Calculated properties

amorphous Al2SiO5, N on O's site, mean over sites / hybrid DFT (HSE06) (remark: this method failed its lab check; a learned potential made the glass; HSE06 spreads holes too much in silica) / effective U for charge state 0: 1.03 eV